First-principles data

With r²SCAN, from the Fermi surface, we obtain for tetragonal RuPt8 in I4/mmm an average plasma frequency of 6.01 eV.
With r²SCAN+rVV10, from the Fermi surface, we obtain for rhombohedral SnCl3 in R-3c an average plasma frequency of 2.27 eV.
With r²SCAN, from the Fermi surface, we obtain for monoclinic Ba3PbBi2O9 in C2/m an average plasma frequency of 2.35 eV.
Calculations on tetragonal MgAl7O in P4/nmm with r²SCAN, from the Fermi surface yield an average plasma frequency of 8.61 eV.